Computed values

crystal  symmetry  theory  remark  result
GaInAsP  R3m  PET-OMAD-S (machine-learned potential)  -  conventional cell volume (hexagonal axes, 12 atoms) 289.1 Å³
Sr2HfTiO6  P4/mmm  PET-OMAD-S (machine-learned potential)  doubtful: the cells may differ in a second way, such as a distortion that only some of them made, so their differences needn't come from the stated change  unit cell volume 127.5 Å³; number of atoms in the cell 10; volume per atom 12.75 Å³
Hf2SiGeO8  I-4m2  r²SCAN  -  cell volume V (24 atoms) 268.8 Å³; volume per atom 11.20 Å³
Cd2SeTe  P3m1  HSE06  -  unit cell volume 385.2 Å³; number of formula units Z 3
Na4Br2IClF4  Amm2  r2SCAN+SOC  -  unit cell volume (24 atoms) 489.4 Å³
NbScO4  Cmcm  GGA-PBEsol  -  unit-cell volume 337.6 Å³; number of formula units Z 4
Ru3NiSb8  P2/m  r²SCAN  -  unit-cell volume (Z = 1) 257.4 Å³
AgMnLi2P2  I-42d  r²SCAN  -  unit cell volume 393.4 Å³; number of formula units Z 4
AgPS2  P4mm  r²SCAN  -  unit cell volume (Z = 1) 74.97 Å³
HfZr2TiO8  P-4m2  PBEsol+U  -  unit cell volume 128.7 Å³; number of formula units Z 1
YScAl2O6  I-42m  MACE-MPA-0 (machine-learned potential)  -  conventional cell volume 199.0 Å³; number of atoms in the cell 20
Al2In2N3Sb  R3m  GGA-PBEsol  -  cell volume (hexagonal axes) 388.1 Å³; number of formula units Z 3
Ti2SnSrO6  Amm2  GGA-PBE  -  volume of the conventional unit cell 254.8 Å³; number of formula units Z 2
Li2NaBrI2  I4/mmm  r2SCAN+D3(BJ)  -  unit cell volume (Z = 2) 314.5 Å³; volume per atom 26.21 Å³
Zn3MgCa3  Imm2  HISS  -  volume of the unit cell 378.1 Å³; number of atoms in the cell 14; volume per atom 27.01 Å³
CdCa3Se4  P-43m  r2SCAN+rVV10  -  cell volume (8 atoms) 265.4 Å³; volume per atom 33.17 Å³
Ni2B  I4/mcm  HSE03  -  unit cell volume (Z = 4) 102.3 Å³
V2HF  P-4m2  GGA-PBE  -  unit cell volume 41.77 Å³; number of formula units Z 1
TiRu3Al2  P-3m1  GGA-PBE  -  unit cell volume (Z = 1) 83.45 Å³; volume per atom 13.91 Å³
Au2ScHgSi2  P-6m2  r²SCAN  -  volume of the conventional unit cell 110.8 Å³; number of atoms in the cell 6
InTlNa2Br4  P-1  PET-MAD-S 1.6 (machine-learned potential)  -  cell volume (Z = 2) 511.1 Å³
SnSiGe2  P3m1  GFN1-xTB (tight binding)  -  unit cell volume 101.3 Å³; number of formula units Z 1
Ra3Re2O9  R-3m  r²SCAN  -  unit-cell volume (hexagonal axes) 622.9 Å³; number of formula units Z 3
NiWP2  P6_3/mmc  r²SCAN  -  cell volume V 107.8 Å³; number of formula units Z 2; volume per atom 13.48 Å³
SnS2  Pbcn  MACE-MPA-0 (machine-learned potential)  -  unit cell volume (Z = 4) 274.7 Å³
Cu  -  LDA  -  cell volume V (4 atoms) 43.29 Å³
Co5Pt2Fe7  P4/mmm  GGA-PBEsol  -  unit-cell volume 164.8 Å³; number of formula units Z 1
Cd3HgSe2Te2  P3m1  WC  -  volume of the conventional unit cell 249.1 Å³; number of formula units Z 1
CuCsO2  Cmcm  HSE06  -  cell volume 353.4 Å³; number of formula units Z 4
Rh3B  Pnma  r²SCAN  -  volume of the unit cell 190.2 Å³; number of atoms in the cell 16
SnPtLaLi  F-43m  PET-OMAD-S (machine-learned potential)  -  volume of the unit cell 327.4 Å³; number of atoms in the cell 16
ScLuTe2BrCl  Pmm2  r2SCAN+rVV10  -  unit-cell volume (Z = 1) 187.4 Å³; volume per atom 31.23 Å³